Computed values

## CdBr₂, 2D sheet, double layer, interlayer rotation 180°, Br over a subsurface Br site
HSEsol results
calculated E_g (direct): 4.206 eV